Q: What does r²SCAN give for monoclinic Mn2W5 in C2/m?
A: The cell volume (Z = 2) is 210.4 Å³ and the volume per atom is 15.03 Å³.